Calculated properties

When TiS (titanium monosulfide) (No. 194) (-0.8% biaxial strain parallel to (10-10)) is calculated with r2SCAN meta-GGA, the lowest optical phonon at the zone centre (negative if imaginary) is 246.5 cm⁻¹.
When Va_S in AgCuAl2S4 (No. 121) is calculated with r2SCAN with HSE06 band edges, the transition level above valence band (+2/0) is 0.35 eV, the transition level below conduction band (+2/0) is 2.23 eV, the transition level above valence band (0/-1) is 1.74 eV, the transition level below conduction band (0/-1) is 0.84 eV, the transition level above valence band (-1/-2) is 2.51 eV and the transition level below conduction band (-1/-2) is 0.06 eV.